First-principles data

[BLYP] TaMo₂SiC₄ (space group P3m1): N(E) within ~0.2 eV of E_F = 0.126 states/eV per atom
[r²SCAN with HSE06 band edges] MgGeTeO₆ (space group P3̄1c), terbium at the magnesium position (remark: further charges may be stable): unpaired electron count excluding 4f shells at charge +1 = 0.00, unpaired electron count excluding 4f shells at charge 0 = 1